Calculated properties

Within GGA-PBEsol, Ti3Se in Cmcm is found to have a density of states within about 0.2 eV of the Fermi level of 0.783 states/eV per atom. Within vdW-DF-C09, YPt2Cu2 in I4/mmm is found to have a density of states within about 0.2 eV of the Fermi level of 0.341 states/eV per atom.